Simulation summary

* ScHf3Ni2 (Pmc21): r2SCAN PDOS(EF) of scandium 3d orbitals per eV per atom of Sc 0.50, PDOS(EF) of hafnium 5d orbitals per eV per atom of Hf 0.50, PDOS(EF) of nickel 3d orbitals per eV per atom of Ni 0.22
* RbBrF6 (R-3m): r2SCAN shear modulus μ 7.9 GPa, tensile modulus 20.7 GPa, Poisson ratio (ν) 0.31, mass density 3.52 g/cm³, bulk modulus (K) 18.3 GPa, Ranganathan–Ostoja-Starzewski anisotropy index 2.1
* Zr5Bi3N (P63/mcm): r2SCAN colour parameter L* 77, CIELAB a* 0.00, CIELAB b* (+ yellow, − blue) 3, chroma (C*ab) 3
* CsLi2AsBr6 (R-3): r2SCAN+D3(BJ) lowest optical phonon frequency at Γ (imaginary shown as negative) 34.13 cm-1, ⟨ε∞⟩ 3.330, static refractive index n(0) averaged over directions 1.825, birefringence (ne − no) -0.215